Formula; Space group; System; Theory; Remark; Result
Ti2MoPd; P4/mmm; -; DFT (r2SCAN); -; total magnetic moment per atom 0.00 μB/atom
Si2Te3; P-31m; sheet, 2 layers; hybrid DFT (HSE06); -; E_vac − EF 4.82 eV
NbSeS; R3m, rhombohedral; -; r2SCAN+rVV10; -; "energy above the hull (EAH) 13 meV/atom; cohesive energy 5.30 eV/atom; mass per unit volume 5.34 g/cm^3"
ZnSnSbP; Cc, monoclinic; -; r2SCAN + SOC; The undoped crystal's own electrons and holes change the coefficient by 10 μV/K or more up to 10¹⁸ per cm³ at 600 K and up to 10¹⁹ at 900 K, and the second set's often at heavier doping and lower temperature too. Those values hang on the gap, and on giving electrons and holes the same relaxation time. r2SCAN usually makes a gap too narrow. HSE06 gives these bands a gap of 0.91 eV; "Seebeck coefficient α at 300 K without doping -320 μV K⁻¹; Seebeck coefficient α at 600 K without doping -181 μV K⁻¹; Seebeck coefficient α at 900 K without doping -138 μV K⁻¹"
NaEuGeO4; Pnma, orthorhombic; calculated at 300 K; DFT (r2SCAN); -; "lattice contribution to the thermal conductivity 3.6 W/m·K; lattice thermal conductivity without isotope scattering 3.6 W/m·K; lattice contribution to the thermal conductivity with 100 nm grains 2.5 W/m·K; lattice contribution to the thermal diffusivity 1.6 mm²/s; CV/V 2.29 MJ/(m³ K); anharmonic linewidth/frequency (heat-capacity-weighted, %) 2.5"
Ru2Zn6Ga; C2/m; -; DFT (r2SCAN); -; total magnetic moment per atom 0.00 μB/atom
chalcopyrite AgAlTe2; -; temperature: 300; r2SCAN+rVV10; -; "largest eigenvalue of κ_lat (r2SCAN, phonon BTE, T = 300 K) 1.56 W/m·K; directionally averaged lattice thermal conductivity κl at 300 K for a monoisotopic composition (Peierls–Boltzmann equation, r2SCAN) 1.52 W/m·K; Γ_4ph/Γ_total of heat-carrying phonons at 300 K (r2SCAN, BTE) 26.0 %; mean free path above which phonons carry half of the heat at 300 K (Boltzmann transport, r²SCAN) 47.0 nm; lattice contribution to the thermal conductivity along a at 300 K (Boltzmann transport, r2SCAN functional) 1.56 W/m·K; BTE-calculated b-direction phonon thermal conductivity κph at 300 K in r2SCAN 1.56 W/m·K"
eta-Ti3N2; R-3m, rhombohedral; under an applied pressure of 10 GPa; HSE12; -; density of states N(E) averaged over approximately EF ± 0.2 eV 0.210 states/eV per atom
paracelsian-type SrGa2Si2O8; -; N substituting for O (N_{O}), site 4e, (x, y, z) = (0.27, 0.64, 0.01), μ limit with the lowest defect E_form; r2SCAN with HSE06 band edges; -; formation energy for EF in the middle of the band gap 2.56 eV
Ta3MnGa2C2; P3m1; -; DFT (r2SCAN); -; Fermi-level density of states g(EF) in the presence of SOC 0.35 per eV per atom
ordered Sr0.5Ca0.5RuSi0.25Ge0.75; I4mm, tetragonal; -; DFT-PBEsol; -; lowest zone-center optical phonon frequency (negative if imaginary) 99.57 cm-1
ScTiPtGa; P4mm; -; HSE12; -; lowest zone-center optical phonon frequency (negative if imaginary) 97.45 cm-1
HfTi2Zn; P4/mmm, tetragonal; -; DFT (r2SCAN); -; "width of the hyperbolic frequency range 0.00 eV; ⟨ε2^inter⟩ (800–2500 nm) 43"
TaSbO4; Pnna; O 1s core level, reference: IrO2, in space group 136; DFT (r2SCAN); -; "binding energy with respect to the top of the valence band 528.54 eV; shift in binding energy -1.46 eV; initial-state CLS -2.75 eV; BE shift due to core-hole screening 1.30 eV"
LaRh5SbP2; P4/mmm, tetragonal; -; DFT (r2SCAN); -; theoretical band gap Eg 0.00 eV
Ba4Sn3O10; I4/mmm, tetragonal; Sb substituting for Sn (Sb_{Sn}), 4e site (0, 0, 0.14); hybrid DFT (HSE06); -; "ε(+1/0) − Ev 3.11 eV; Ec − ε(+1/0) 0.01 eV"